{"formula": "TiVAl2", "sg": "P4/mmm", "xc": "r2SCAN", "plasma energy [eV]": 3.50, "root-mean-square Fermi velocity [×10⁵ m/s]": 4.04, "bulk resistivity × electron mean free path [×10⁻¹⁶ Ω m²]": 17.3, "lowest Drude plasma frequency [eV]": 3.29, "Drude plasma energy (maximum over directions) [eV]": 3.90, "product of resistivity and electron mean free path along the most favourable axis [×10⁻¹⁶ Ω m²]": 16.8}